DFT results

formula & method & remark & relaxed-ion interfacial 1/C [m²/F] & added EOT (electronic + ionic response) [Å] \\
\hline
FeCo (110) (Pm-3m) with a MgAl$_2$O$_4$ (110) (Fd-3m) overlayer & r2SCAN+rVV10 & an idealized interface; this method failed its lab check & -0.2 & -0.1 \\